Pb$_3$Se$_4$Sn (P4/mmm)
functional: r2SCAN+rVV10
ΔH$_f$: -0.6 eV per atom

Ca$_3$Mg (P6$_3$/mmc)
functional: r2SCAN
ΔH$_f$: 0.0 eV per atom